Task: estimate the r2SCAN with HSE06 band edges result for a Na-on-K antisite in K$_{5}$Na$_{3}$Mo$_{4}$O$_{16}$ [No. 1] (under growth conditions most conducive to the defect, on the 1a site at (0, 0, 0)) (remark: further charges may be stable).
Answer: formation energy with Fermi level in mid gap 0.14 eV

Task: estimate the r2SCAN with HSE06 band edges result for Cl on O's site in K2SrP4O12 [I-4] (site 8g at 0.11 0.69 0.04, in the growth that favours it most).
Answer: formation energy with Fermi level in mid gap 1.46 eV

Task: estimate the HISS result for w-BN [No. 186].
Answer: lowest optical phonon at the zone centre (negative if imaginary) 501.3 cm⁻¹

Task: estimate the HSE06+SOC result for In$_{6}$S$_{7}$ [No. 11].
Answer: undoped conductivity over relaxation time (600 K) 0.0013 ×10¹⁸ per Ω m s and undoped conductivity over relaxation time (900 K) 0.033 ×10¹⁸ per Ω m s

Q: What does r²SCAN give for Zr$_{2}$Fe$_{2}$In [No. 65]?
A: The elastic constant (C11) is 124 GPa, the elastic constant (C12) is 91.2 GPa, the elastic constant (C13) is 97.2 GPa, the elastic constant (C22) is 193 GPa, the elastic constant (C23) is 67.3 GPa and the elastic constant (C33) is 143 GPa.

Task: estimate the r2SCAN+rVV10 result for AgBSe$_{2}$ [No. 4].
Answer: gap slope with pressure -138 meV/GPa, calculated gap slope with log volume 2.69 eV, calculated least direct gap slope with log volume 2.88 eV and hydrostatic bulk modulus 19.5 GPa

Q: What does r2SCAN+U give for BaLaCrO$_{4}$ [No. 107]?
A: The rms displacement at 298 K (Ba, c) is 0.060 Å, the rms displacement at 298 K (Ba, perpendicular to c) is 0.071 Å, the rms displacement at 298 K (La, c) is 0.061 Å, the rms displacement at 298 K (La, perpendicular to c) is 0.081 Å, the rms displacement at 298 K (Cr, c) is 0.065 Å and the rms displacement at 298 K (Cr, perpendicular to c) is 0.053 Å.

Task: estimate the r²SCAN result for the (10-11) facet of Zr$_{5}$Sn$_{3}$ [No. 193] (terminated by 2 Zr over Sn).
Answer: work function 3.54 eV

Q: What does r²SCAN give for FeCo$_{2}$InN [No. 123]?
A: The bulk modulus is 203 GPa.

Task: estimate the r2SCAN+U result for La4Ti5Si4O22 [C2/m].
Answer: other spins edge below the valence band top 0.25 eV and other spins edge above the conduction band bottom 0.03 eV

Q: What does r²SCAN give for Sm3Rh2 [R-3]?
A: The bulk modulus is 71 GPa.

Task: estimate the r²SCAN result for AgMgRhF$_{6}$ [No. 163].
Answer: bulk over shear modulus 3.19, longitudinal sound speed 4.17 km/s, transverse sound speed 1.96 km/s, mean sound speed 2.21 km/s, Debye temperature 273 K and minimum lattice thermal conductivity 0.78 W/(m K)